{"compound": "Ba₂CdB₂O₆", "space_group": "No. 12", "method": "r2SCAN with spin–orbit coupling", "VB spin splitting [meV]": 0.00, "valence-band spin-splitting coefficient α [eV Å]": 0.00, "magnitude of the conduction-band spin splitting [meV]": 0.00, "coefficient α of the linear-in-k spin splitting in the conduction band [eV Å]": 0.00}